We ran a search for surface states (r²SCAN+rVV10) on CaCd2P2 (P-3m1, no. 164) (remark: may differ on a face or cut of like energy) and found that its theoretical intrusion of empty surface bands into the bulk gap is 0.00 eV, its theoretical band gap narrowing due to occupied surface states is 0.02 eV and its theoretical total extent of surface states into the band gap is 0.02 eV.